Simulation summary

Calculations on CrSrBaF6 (space group #47) with HSE06 yield an atomic volume of 21.0 Å³ per atom.